{"compound": "ScNbAs", "space_group": "No. 62", "method": "DFT-r2SCAN", "conventional cell volume (12 atoms) [Å³]": 219.7}
{"compound": "TiTaAlC", "space_group": "No. 186", "method": "r2SCAN+SOC", "unit cell volume [Å³]": 112.0, "number of atoms in the cell": 8}
{"compound": "C10H12Cl6FeO8Ru2", "space_group": "No. 14", "method": "r2SCAN+U+rVV10", "volume of the conventional unit cell [Å³]": 1064, "number of formula units Z": 2}
{"compound": "SiSF8", "space_group": "R3m", "method": "rev-vdW-DF2", "cell volume V (hexagonal axes, Z = 3) [Å³]": 540.3, "volume per atom [Å³]": 18.01}
{"compound": "Rb2NiI4", "space_group": "No. 123", "method": "r2SCAN+rVV10", "conventional cell volume (7 atoms) [Å³]": 303.9}
{"compound": "β-zinc pyrovanadate", "space_group": "No. 12", "method": "DFT-PBEsol", "unit cell volume (22 atoms) [Å³]": 264.6}
{"compound": "Y2SiS", "space_group": "No. 166", "method": "PET-OMAD-S (machine-learned potential)", "unit cell volume (hexagonal axes, 12 atoms) [Å³]": 268.0}
{"compound": "PuPt", "space_group": "No. 63", "method": "MACE-MPA-0 (machine-learned potential)", "cell volume V (Z = 4) [Å³]": 182.5}
{"compound": "ScCrF6", "space_group": "No. 225", "method": "r2SCAN+U", "unit-cell volume [Å³]": 480.3, "number of atoms in the cell": 32, "volume per atom [Å³]": 15.01}
{"compound": "ordered Mg0.5Hg0.5SnAs1.5P0.5", "space_group": "No. 1", "method": "DFT-HSE06", "cell volume [Å³]": 217.6, "number of atoms in the cell": 8}
{"compound": "PbZn4SeTe4", "space_group": "No. 139", "method": "DFT-HSE06", "cell volume V (Z = 2) [Å³]": 497.1}
{"compound": "Rb2MnCrBr6", "space_group": "No. 87", "method": "r2SCAN+U+rVV10", "volume of the unit cell (20 atoms) [Å³]": 595.2}
{"compound": "Li2Pb3ThTe6", "space_group": "No. 12", "method": "r2SCAN+rVV10", "unit cell volume [Å³]": 768.7, "number of atoms in the cell": 24}
{"compound": "MnAg3Au2", "space_group": "C2/m", "method": "DFT-r2SCAN", "unit cell volume (12 atoms) [Å³]": 205.2}
{"compound": "Fe2RhPt", "space_group": "I4/mmm", "method": "DFT-r2SCAN", "unit cell volume [Å³]": 109.3, "number of formula units Z": 2, "volume per atom [Å³]": 13.66}
{"compound": "Pd2AuIn", "space_group": "No. 123", "method": "DFT-HSE06", "volume of the unit cell (4 atoms) [Å³]": 66.56}
{"compound": "SnSiO4", "space_group": "No. 113", "method": "rigid-ion Morse (force field)", "conventional cell volume [Å³]": 120.9, "number of formula units Z": 2}
{"compound": "Y3PdCd2", "space_group": "No. 123", "method": "DFT-r2SCAN", "cell volume V [Å³]": 146.4, "number of formula units Z": 1, "volume per atom [Å³]": 24.40}
{"compound": "MnP (manganese monophosphide)", "space_group": "No. 62", "method": "MACE-MPA-0 (machine-learned potential)", "cell volume [Å³]": 91.56, "number of atoms in the cell": 8, "volume per atom [Å³]": 11.45}
{"compound": "Ni3B (trinickel boride)", "space_group": "No. 121", "method": "DFT-PBEsol", "unit cell volume [Å³]": 288.2, "number of formula units Z": 8}
{"compound": "CaHfO3 (calcium hafnium oxide)", "space_group": "No. 63", "method": "DFT (LDA)", "unit cell volume (Z = 4) [Å³]": 237.5}
{"compound": "PbB2Se4", "space_group": "No. 97", "method": "AM05", "unit cell volume (Z = 2) [Å³]": 305.5, "volume per atom [Å³]": 21.82}
{"compound": "PtInGa", "space_group": "F-43m", "method": "N12", "conventional cell volume [Å³]": 235.1, "number of formula units Z": 4}
{"compound": "InAl4As4Sb", "space_group": "Imm2", "method": "PET-OMAD-S (machine-learned potential)", "volume of the unit cell [Å³]": 501.6, "number of formula units Z": 2, "volume per atom [Å³]": 25.08}
{"compound": "GeO (germanous oxide)", "space_group": "No. 14", "method": "vdW-DF3-opt2", "conventional cell volume [Å³]": 128.4, "number of atoms in the cell": 8, "volume per atom [Å³]": 16.05}
{"compound": "CeTl", "space_group": "Pm-3m", "method": "DFT-r2SCAN", "unit cell volume [Å³]": 59.98, "number of formula units Z": 1}
{"compound": "Sn7Si", "space_group": "P3m1", "method": "DFT-r2SCAN", "conventional cell volume [Å³]": 265.8, "number of formula units Z": 1}
{"compound": "SiO2 (silicon(IV) oxide)", "space_group": "No. 15", "method": "PBEsol+D3", "remark": "doubtful: it relaxed to a cell whose proportions differ from the given one's by over 8%", "unit-cell volume [Å³]": 297.6, "number of formula units Z": 8}
{"compound": "Ag2CdGa4Se8", "space_group": "No. 3", "method": "r2SCAN+rVV10", "volume of the conventional unit cell (15 atoms) [Å³]": 377.2}
{"compound": "Ta5VC6", "space_group": "No. 164", "method": "PET-MAD-S 1.6 (machine-learned potential)", "unit cell volume [Å³]": 128.9, "number of formula units Z": 1}
{"compound": "FeMnCoNi", "space_group": "No. 47", "method": "DFT-PBE", "unit cell volume [Å³]": 47.50, "number of formula units Z": 1}
{"compound": "Ta2WC3", "space_group": "R-3m", "method": "DFT-r2SCAN", "cell volume (hexagonal axes) [Å³]": 199.8, "number of atoms in the cell": 18, "volume per atom [Å³]": 11.10}